CaRh3Si2 in #74 (NSP calculation) was studied in r²SCAN, where its ρ equals 7.07 g/cm^3, its energy of cohesion equals 5.62 eV atom⁻¹ and its total DOS at the Fermi energy equals 0.344 per eV per atom.
Ba2HfTe2Se2 in #139 was studied in r²SCAN+rVV10, where its ρ equals 6.17 g/cm^3, its E_compound − E_competing phases equals -17 meV atom⁻¹ and its energy of cohesion equals 4.97 eV atom⁻¹.
SrAg4Sb2 in #166 was studied in r²SCAN+rVV10, where its ρ equals 7.86 g/cm^3, its E_compound − E_competing phases equals 16 meV atom⁻¹, its energy of cohesion equals 3.24 eV atom⁻¹ and its total DOS at the Fermi energy equals 0.14 per eV per atom.
Within r²SCAN+rVV10, Na3VO3Se in #161 is found to have a ρ of 3.15 g/cm^3, an E_compound − E_competing phases of -24 meV atom⁻¹ and an energy of cohesion of 4.53 eV atom⁻¹.
LiDyPdBi in F-43m was studied in r²SCAN, where its ρ equals 9.90 g/cm^3, its E_compound − E_competing phases equals 288 meV atom⁻¹ and its total DOS at the Fermi energy equals 0.52 per eV per atom.
CaLaSi4 in #191 was studied in r²SCAN, where its ρ equals 3.85 g/cm^3, its E_compound − E_competing phases equals 71 meV atom⁻¹ and its total DOS at the Fermi energy equals 0.45 per eV per atom.
Zr2RuH in #140 was studied in GGA-PBE, where its ρ equals 7.69 g/cm^3, its E_compound − E_competing phases equals 147 meV atom⁻¹, its energy of cohesion equals 5.75 eV atom⁻¹ and its total DOS at the Fermi energy equals 1.15 per eV per atom.
Within r²SCAN, AgTiO(AsO4) in P21/c is found to have a ρ of 5.17 g/cm^3, an E_compound − E_competing phases of 0 meV atom⁻¹ and an energy of cohesion of 4.96 eV atom⁻¹.
pyrite-type PbO2 in Pa-3 was studied in r²SCAN, where its ρ equals 10.28 g/cm^3, its E_compound − E_competing phases equals 35 meV atom⁻¹, its energy of cohesion equals 3.76 eV atom⁻¹ and its total DOS at the Fermi energy equals 0.04 per eV per atom. As measured, PbO2 (P42/mnm) has a density of 9.3 g/cm³ (specific gravity). As measured, PbO2 (rutile, P42/mnm) has a cohesive energy of 232.3 kcal/mol, or 3.358 eV per atom.
Within r²SCAN, LaPt2Si2 in P4/nmm is found to have a ρ of 10.63 g/cm^3, an E_compound − E_competing phases of 47 meV atom⁻¹, an energy of cohesion of 6.07 eV atom⁻¹ and a total DOS at the Fermi energy of 0.46 per eV per atom.
BaLa2O4 in Pnma was studied in r²SCAN+rVV10, where its ρ equals 6.45 g/cm^3, its E_compound − E_competing phases equals -12 meV atom⁻¹ and its energy of cohesion equals 6.65 eV atom⁻¹.
Within r²SCAN+U, Li2Fe3Te2O12 in P1 is found to have a ρ of 5.04 g/cm^3 and an E_compound − E_competing phases of 73 meV atom⁻¹.
Within r²SCAN+rVV10, CsK2P11 in #5 is found to have a ρ of 2.23 g/cm^3 and an energy of cohesion of 3.33 eV atom⁻¹.
PbTi2SnO6 in #1 was studied in r²SCAN+rVV10, where its ρ equals 6.00 g/cm^3, its E_compound − E_competing phases equals 37 meV atom⁻¹ and its energy of cohesion equals 5.93 eV atom⁻¹.
Within r²SCAN+rVV10, YAgS2 in #109 is found to have a ρ of 5.01 g/cm^3, an E_compound − E_competing phases of 20 meV atom⁻¹ and an energy of cohesion of 4.97 eV atom⁻¹.
HgNbO3 in #141 was studied in r²SCAN+rVV10, where its ρ equals 7.57 g/cm^3 and its energy of cohesion equals 5.37 eV atom⁻¹.
Within GGA-PBE, K3BO3 in #176 is found to have a ρ of 1.72 g/cm^3, an E_compound − E_competing phases of -79 meV atom⁻¹ and an energy of cohesion of 4.52 eV atom⁻¹.
Within r²SCAN+rVV10, Li5CaYbBi3 in #107 is found to have a ρ of 6.36 g/cm^3, an E_compound − E_competing phases of 18 meV atom⁻¹ and an energy of cohesion of 2.81 eV atom⁻¹.
Within r²SCAN, Cs2Se in #225 is found to have a ρ of 3.80 g/cm^3, an E_compound − E_competing phases of -173 meV atom⁻¹ and an energy of cohesion of 2.58 eV atom⁻¹. In the lab, Cs2Se (phase not stated) shows a density of 4.39 g/cm³ (pycnometric) and a cohesive energy of 2.85 eV per atom (heats of formation).
V4C2N in #166 was studied in r²SCAN, where its ρ equals 5.93 g/cm^3, its E_compound − E_competing phases equals 78 meV atom⁻¹, its energy of cohesion equals 6.30 eV atom⁻¹ and its total DOS at the Fermi energy equals 0.44 per eV per atom.
Within r²SCAN, CsCoAuAs in #129 is found to have a ρ of 7.69 g/cm^3, an E_compound − E_competing phases of 118 meV atom⁻¹, an energy of cohesion of 3.25 eV atom⁻¹ and a total DOS at the Fermi energy of 0.34 per eV per atom.
Within r²SCAN+U, Li2Mn2O5 in #5 is found to have a ρ of 4.17 g/cm^3.
Gd5Pb3 in #193 was studied in r²SCAN, where its ρ equals 9.57 g/cm^3, its energy of cohesion equals 4.27 eV atom⁻¹ and its total DOS at the Fermi energy equals 0.30 per eV per atom.
Within r²SCAN, SrSeO3 in #198 is found to have a ρ of 4.24 g/cm^3, an E_compound − E_competing phases of 52 meV atom⁻¹ and an energy of cohesion of 4.57 eV atom⁻¹.
Within r²SCAN, CeNi2Sn2 in #129 is found to have a ρ of 8.27 g/cm^3, an E_compound − E_competing phases of -21 meV atom⁻¹, an energy of cohesion of 4.50 eV atom⁻¹ and a total DOS at the Fermi energy of 0.65 per eV per atom.
Within r²SCAN, half-Heusler TiRhSn is found to have a ρ of 7.72 g/cm^3, an E_compound − E_competing phases of 61 meV atom⁻¹, an energy of cohesion of 5.09 eV atom⁻¹ and a total DOS at the Fermi energy of 0.88 per eV per atom.
Ti5Be2B4 in #71 was studied in r²SCAN, where its ρ equals 4.17 g/cm^3, its E_compound − E_competing phases equals 30 meV atom⁻¹, its energy of cohesion equals 5.76 eV atom⁻¹ and its total DOS at the Fermi energy equals 0.32 per eV per atom.
Cs3Co4O8 in #81 was studied in r²SCAN+U, where its ρ equals 4.47 g/cm^3.
Within r²SCAN+rVV10, Mn2Ni2Ga in #139 is found to have a ρ of 8.03 g/cm^3, an E_compound − E_competing phases of 50 meV atom⁻¹, an energy of cohesion of 4.25 eV atom⁻¹ and a total DOS at the Fermi energy of 0.45 per eV per atom.
Fe2Ga5 in #139 was studied in r²SCAN, where its ρ equals 6.94 g/cm^3, its E_compound − E_competing phases equals 202 meV atom⁻¹, its energy of cohesion equals 3.26 eV atom⁻¹ and its total DOS at the Fermi energy equals 0.41 per eV per atom.
AgPaF6 in P42/m was studied in r²SCAN, where its ρ equals 6.32 g/cm^3 and its energy of cohesion equals 5.18 eV atom⁻¹.
Bi8B27O36F9 in #1 (NSP calculation) was studied in r²SCAN+rVV10, where its ρ equals 4.25 g/cm^3 and its energy of cohesion equals 6.10 eV atom⁻¹.